Calculated properties

r2SCAN+rVV10 run on Tl2SiF6 (Fm-3m) finished: V/N = 16.1 Å3/atom